Computed values

CuGaSe<sub>2</sub> (space group P3m1, trigonal) by r2SCAN -> unit cell volume 88.45 Å³, number of atoms in the cell 4
VO<sub>2</sub> (space group P2<sub>1</sub>/c, monoclinic) by r2SCAN+U -> unit cell volume (Z = 4) 132.5 Å³, volume per atom 11.04 Å³
layered LiTiS<sub>2</sub> (space group P-3m1, trigonal) by LDA -> unit cell volume (Z = 1) 59.33 Å³
BaHg2In (space group Fm-3m) by r2SCAN -> unit cell volume (16 atoms) 470.1 Å³, volume per atom 29.38 Å³
Ti<sub>8</sub>Al (space group I4/mmm, tetragonal) by r2SCAN -> unit cell volume (18 atoms) 308.0 Å³, volume per atom 17.11 Å³
Pb<sub>2</sub>ZrTiO<sub>6</sub> (space group Pm, monoclinic) by r2SCAN -> unit cell volume 162.3 Å³, number of atoms in the cell 10
WPt<sub>3</sub> (space group I4/mmm, tetragonal) by PBE -> unit cell volume (8 atoms) 124.1 Å³
Co<sub>4</sub>InTl (space group P-6m2, hexagonal) by CHGNet 0.3.0 (machine-learned potential) -> unit cell volume 87.89 Å³, number of atoms in the cell 6